DFT results

Task: estimate the r2SCAN meta-GGA result for Nb2Mn3Ge (space group P63/mmc, no. 194).
Answer: shear modulus 101 GPa, Young's modulus (Y) 241 GPa, Poisson's ratio ν 0.19, mass per unit volume 7.97 g/cm3, B 128 GPa and universal anisotropy factor A_U 0.03

Q: What does r2SCAN meta-GGA give for TiVGaC (space group P63mc)?
A: The shear modulus is 121 GPa and the Young's modulus (Y) is 295 GPa.